BeCdGe2As4 (I-4)
functional: r2SCAN
piezoelectric stress coefficient e33 maximized over crystal orientation: 0.13 C m⁻²
maximum d33 over all directions: 1.3 pC/N
max. shear d coefficient: 3.6 pC/N
abs(dh): 0.0 pC/N
highest longitudinal piezoelectric coefficient g: 10.0 mV m/N
largest squared thickness coupling factor: 0.1 %

monoclinic SrGe₃S₄ (Pm, no. 6)
functional: r2SCAN
piezoelectric stress coefficient e33 maximized over crystal orientation: 0.56 C m⁻²
maximum d33 over all directions: 10.5 pC/N
max. shear d coefficient: 37.2 pC/N
abs(dh): 7.5 pC/N
highest longitudinal piezoelectric coefficient g: 52.0 mV m/N
largest squared thickness coupling factor: 1.6 %

monoclinic RhGeS (P2₁, no. 4)
functional: r2SCAN
piezoelectric stress coefficient e33 maximized over crystal orientation: 0.21 C m⁻²
maximum d33 over all directions: 0.9 pC/N
max. shear d coefficient: 2.0 pC/N
abs(dh): 0.5 pC/N
highest longitudinal piezoelectric coefficient g: 3.5 mV m/N
largest squared thickness coupling factor: 0.1 %

tetragonal CaAgScF₆ (P4₂nm, no. 102)
functional: r2SCAN
piezoelectric stress coefficient e33 maximized over crystal orientation: 0.08 C m⁻²
maximum d33 over all directions: 1.6 pC/N
max. shear d coefficient: 2.1 pC/N
abs(dh): 0.3 pC/N
highest longitudinal piezoelectric coefficient g: 28.0 mV m/N
largest squared thickness coupling factor: 0.1 %

tetragonal LaBiV₂O₈ (I4̄m2, no. 119)
functional: r2SCAN
piezoelectric stress coefficient e33 maximized over crystal orientation: 1.19 C m⁻²
maximum d33 over all directions: 12.7 pC/N
max. shear d coefficient: 22.2 pC/N
abs(dh): 0.0 pC/N
highest longitudinal piezoelectric coefficient g: 30.9 mV m/N
largest squared thickness coupling factor: 1.9 %

Ca3Ti2O7 (Imm2)
functional: r2SCAN
piezoelectric stress coefficient e33 maximized over crystal orientation: 8.16 C m⁻²
maximum d33 over all directions: 63.7 pC/N
max. shear d coefficient: 62.0 pC/N
abs(dh): 40.5 pC/N
highest longitudinal piezoelectric coefficient g: 59.2 mV m/N
largest squared thickness coupling factor: 42.2 %

MgInGaSe4 (I-4)
functional: r²SCAN+rVV10 and r²SCAN
piezoelectric stress coefficient e33 maximized over crystal orientation: 0.24 C m⁻²
maximum d33 over all directions: 4.8 pC/N
max. shear d coefficient: 10.5 pC/N
abs(dh): 0.0 pC/N
highest longitudinal piezoelectric coefficient g: 60.3 mV m/N
largest squared thickness coupling factor: 1.1 %

monoclinic SrB₂Se₄ (Cc, no. 9)
functional: r2SCAN
piezoelectric stress coefficient e33 maximized over crystal orientation: 0.80 C m⁻²
maximum d33 over all directions: 14.0 pC/N
max. shear d coefficient: 32.3 pC/N
abs(dh): 8.2 pC/N
highest longitudinal piezoelectric coefficient g: 156 mV m/N
largest squared thickness coupling factor: 6.7 %

trigonal calcium tantalum aluminum silicate (P321, no. 150)
functional: r2SCAN
piezoelectric stress coefficient e33 maximized over crystal orientation: 0.31 C m⁻²
maximum d33 over all directions: 3.4 pC/N
max. shear d coefficient: 9.6 pC/N
abs(dh): 0.0 pC/N
highest longitudinal piezoelectric coefficient g: 26.4 mV m/N
largest squared thickness coupling factor: 0.5 %

wurtzite cadmium(II) telluride
functional: r²SCAN+rVV10 and r²SCAN
piezoelectric stress coefficient e33 maximized over crystal orientation: 0.12 C m⁻²
maximum d33 over all directions: 3.3 pC/N
max. shear d coefficient: 7.2 pC/N
abs(dh): 0.7 pC/N
highest longitudinal piezoelectric coefficient g: 35.3 mV m/N
largest squared thickness coupling factor: 0.2 %

monoclinic lithium chromium diphosphate (P2₁, no. 4)
functional: r²SCAN+U and HSE06
piezoelectric stress coefficient e33 maximized over crystal orientation: 0.34 C m⁻²
maximum d33 over all directions: 2.4 pC/N
max. shear d coefficient: 3.5 pC/N
abs(dh): 3.5 pC/N
highest longitudinal piezoelectric coefficient g: 43.7 mV m/N
largest squared thickness coupling factor: 1.5 %

inverse spinel nickel gallium oxide (P4₁22, no. 91)
functional: r²SCAN+U and PBEsol+U
piezoelectric stress coefficient e33 maximized over crystal orientation: 0.00 C m⁻²
maximum d33 over all directions: 0.0 pC/N
max. shear d coefficient: 0.0 pC/N
abs(dh): 0.0 pC/N
highest longitudinal piezoelectric coefficient g: 0.0 mV m/N
largest squared thickness coupling factor: 0.0 %